Computed values

In3Ga2P3As2 (Imm2) / PBEsol / unit-cell volume: 484.5 Å³ / number of atoms in the cell: 20 / volume per atom: 24.22 Å³
HgSbS3 (P-1) / PBE+D3(BJ) / unit cell volume: 255.7 Å³ / number of atoms in the cell: 10
orthorhombic triiron boride / r2SCAN / volume of the conventional unit cell: 159.2 Å³ / number of atoms in the cell: 16
Ag1 Pd1 (Pmmn) / r2SCAN / unit cell volume (Z = 2): 64.30 Å³
Cu1 Pd1 Te3 (P2₁/m) / r2SCAN+rVV10 / volume of the conventional unit cell (Z = 2): 252.0 Å³
Pb2 Se1 Sn1 Te2 (P-3m1) / PET-OMAD-S (machine-learned potential) / cell volume V: 185.5 Å³ / number of formula units Z: 1
As1 Nb2 Ta1 (I-4) / r2SCAN / cell volume (32 atoms): 553.6 Å³ / volume per atom: 17.30 Å³
La1 O6 Sb1 Ti2 (R3) / PBE / conventional cell volume (hexagonal axes, 30 atoms): 388.4 Å³